AgIn2AsSe2 in I-4m2 / optB88-vdW / unit-cell volume 347.1 Å³ / number of formula units Z 2
CuPt-ordered InP0.5As0.5 / PBEsol / conventional cell volume (hexagonal axes) 321.3 Å³ / number of atoms in the cell 12
Tl2MnGaO6 in P1 / r2SCAN / unit cell volume (10 atoms) 115.5 Å³ / volume per atom 11.55 Å³
Sc2V3Sb4 in P-1 / r2SCAN+rVV10 / volume of the unit cell (36 atoms) 774.0 Å³
Mn4AsCl5 in P31m / r2SCAN+U / volume of the conventional unit cell (10 atoms) 289.4 Å³
ScAsO3 in R3m / TM / conventional cell volume (hexagonal axes, Z = 3) 218.2 Å³
Na2TiCrSe4 in P2/m / MACE-MPA-0 (machine-learned potential) / conventional cell volume (8 atoms) 172.0 Å³
NiAs-type niobium monosulfide / MS2 / conventional cell volume 62.67 Å³ / number of formula units Z 2